First-principles data

1. Mo2WAl3O12 (C2/m): DFT (PBEsol) conventional cell volume 359.5 Å³, number of atoms in the cell 36
2. ZrNiGe2 (Pmn2_1): MACE-MPA-0 (machine-learned potential) conventional cell volume 130.9 Å³, number of formula units Z 2
3. Mo4Cu (I4/m): r2SCAN meta-GGA conventional cell volume 149.9 Å³, number of atoms in the cell 10
4. Ba3Os2O9 (R3m): DFT (PBE) conventional cell volume (hexagonal axes, 42 atoms) 640.5 Å³
5. Hf3Bi2Sb (Cmcm): r2SCAN meta-GGA conventional cell volume (24 atoms) 576.4 Å³, volume per atom 24.02 Å³
6. VWGe2Si2 (Amm2): PET-OMat-S (machine-learned potential) conventional cell volume (Z = 2) 171.0 Å³
7. Pd8Bi (I4/mmm): r2SCAN meta-GGA conventional cell volume (18 atoms) 285.3 Å³
8. Y2Rh3IrSi4 (P-4m2): r2SCAN meta-GGA conventional cell volume 164.2 Å³, number of formula units Z 1, volume per atom 16.42 Å³
9. LiFeAs (P4/nmm): DFT (PBE) conventional cell volume (6 atoms) 87.45 Å³
10. Sr2ZrPbO6 (Fm-3m): MACE-MPA-0+D3(BJ) (machine-learned potential) conventional cell volume (Z = 4) 597.6 Å³, volume per atom 14.94 Å³
11. rock-salt BaS (Fm-3m): r2SCAN meta-GGA conventional cell volume 265.3 Å³, number of atoms in the cell 8
12. BaBe2NiB2O6F2 (P-3): r2SCAN meta-GGA conventional cell volume (14 atoms) 138.8 Å³
13. PtAl2Te4 (I4/m): HSE06+D3 conventional cell volume (14 atoms) 375.6 Å³
14. Si7C (P-43m): Tersoff (force field) conventional cell volume (8 atoms) 135.7 Å³
15. Cs2FeO(PO4) (Ama2): r²SCAN+U conventional cell volume 735.1 Å³, number of atoms in the cell 36, volume per atom 20.42 Å³
16. PdAu (R-3m): CHGNet 0.3.0 (machine-learned potential) conventional cell volume (hexagonal axes) 100.5 Å³, number of formula units Z 3
17. BaPdAu2 (R-3m): HSE06 hybrid DFT conventional cell volume (hexagonal axes) 312.0 Å³, number of formula units Z 3
18. La2NiInC (P4/mmm): r²SCAN+rVV10 conventional cell volume (Z = 1) 111.6 Å³
19. zinc blende indium phosphide: vdW-DF-cx conventional cell volume (Z = 4) 209.6 Å³, volume per atom 26.21 Å³
20. TiMo (Cmmm): DFT (PBE) conventional cell volume 63.74 Å³, number of atoms in the cell 4
21. tin(II) chloride phosphate (Ama2): r²SCAN+rVV10 conventional cell volume (Z = 4) 553.9 Å³, volume per atom 17.31 Å³
22. Mg3Ni2F12 (R3): r²SCAN+U conventional cell volume (hexagonal axes) 554.9 Å³, number of formula units Z 3
23. HfSnO4 (P2_1/c): DFT (PBEsol) conventional cell volume 148.3 Å³, number of formula units Z 2, volume per atom 12.36 Å³
24. MoVGaC (P-3m1): r²SCAN+rVV10 conventional cell volume 99.04 Å³, number of atoms in the cell 8, volume per atom 12.38 Å³
25. Ag4CdN2 (R-3m): r2SCAN meta-GGA conventional cell volume (hexagonal axes) 352.1 Å³, number of atoms in the cell 21
26. scandium arsenide (P6_3/mmc): r2SCAN meta-GGA conventional cell volume (4 atoms) 84.48 Å³, volume per atom 21.12 Å³
27. neptunium tribromide (P6_3/m): r²SCAN+rVV10 conventional cell volume (Z = 2) 238.2 Å³, volume per atom 29.77 Å³
28. LiNbS2 (P3m1): SevenNet-0 (machine-learned potential) conventional cell volume (Z = 4) 259.8 Å³, volume per atom 16.23 Å³
29. strontium gallium tantalate (I4/m): DFT-LDA conventional cell volume 238.6 Å³, number of atoms in the cell 20
30. Ba3Pb4Zr2O7S4 (I4/mmm): r2SCAN meta-GGA conventional cell volume (Z = 2) 814.8 Å³
31. Li11Ti5O16 (P-1): r2SCAN meta-GGA conventional cell volume 566.4 Å³, number of atoms in the cell 64
32. HfAu5 (P-62m): HISS conventional cell volume (6 atoms) 106.7 Å³, volume per atom 17.78 Å³